When MgSnBi₂ [I4̄2d] is calculated with r²SCAN+rVV10, the elastic constant (C11) is 46.1 GPa, the elastic constant (C12) is 30.1 GPa, the elastic constant (C13) is 30.1 GPa, the elastic constant (C33) is 47.4 GPa, the elastic constant (C44) is 19.2 GPa and the elastic constant (C66) is 17.2 GPa.
We ran r²SCAN+U shifted to the HSE06 gap on V₄O₇F₅ [P1] and found that its computed onset above band gap is 0.03 eV, its onset of direct absorption at 10 per μm is 2.94 eV, its direct absorption at 589 nm is 0.00 per μm and its efficiency of an ideal solar cell 0.5 μm thick by direct absorption is 11.4 %.
When amorphous Zn72Sn18Hf10 oxide is calculated with r²SCAN+rVV10 (remark: a learned potential made the glass), the density is 6.350 g/cm³, the Young's modulus is 106.048 GPa, the mean coordination of the cations is 4.762, the mean bond length is 2.020 Å and the formation energy is -1.882 eV/atom.
We ran r2SCAN on Au₅Al₃ [Cm] and found that its volume is 17.6 Å³/atom.
We ran r2SCAN on MgRhGe [Pnma] and found that its shear modulus is 44.7 GPa, its Young's modulus is 120 GPa, its Poisson ratio is 0.34, its density is 6.81 g/cm³, its hydrostatic bulk modulus is 123 GPa and its universal anisotropy index is 0.35.
We ran the study of doping limits (r²SCAN+rVV10, against HSE06's band edges) on CsSm5Te8 [C2/m] and found that its n-type doping limit below the conduction-band bottom is -0.67 eV and its p-type doping limit above the valence-band top is 0.06 eV.
We ran MACE-MPA-0 (machine-learned potential) on TaWCN [Pm] and found that its volume is 10.6 Å³/atom.
When electrons in ordered Mg₀.₅Cd₀.₅Te [R3m] is calculated with HSE06 with spin–orbit coupling, the highest power factor over relaxation time (300 K) is 1.5 ×10¹⁰ W/(m K² s), the highest power factor over relaxation time (600 K) is 4.1 ×10¹⁰ W/(m K² s) and the highest power factor over relaxation time (900 K) is 7.4 ×10¹⁰ W/(m K² s).
When RbOsHBr₆ [P1] is calculated with r²SCAN+rVV10, the electron density of states mass is 15 m_e, the effective density of conduction states at 300 K is 1.5e+21 per cm³, the distance to the next conduction band of its spin is 0.07 eV, the hole mass is 5.1 m_e, the hole density of states mass is 4.9 m_e and the effective density of valence states at 300 K is 2.7e+20 per cm³.
We ran r2SCAN on Tm3Cu4Sn4 [C2/m] and found that its mean Bader basin volume (Tm) is 16.5 Å³, its mean Bader basin volume (Cu) is 16.0 Å³ and its mean Bader basin volume (Sn) is 26.4 Å³.
We ran r2SCAN on Mg₃WO₆ [R3̄] (at 300 K) and found that its lattice thermal conductivity (a) is 3.8 W/(m K), its lattice thermal conductivity (b) is 3.8 W/(m K) and its lattice thermal conductivity (c) is 3.4 W/(m K).
We ran r²SCAN+rVV10 on K₂NdTmS₄ [P2/m] and found that its electron density of states mass is 1.0 m_e, its effective density of conduction states at 300 K is 2.7e+19 per cm³, its distance to the next conduction band is 0.05 eV, its hole mass is 0.87 m_e, its hole density of states mass is 1.6 m_e and its effective density of valence states at 300 K is 5e+19 per cm³.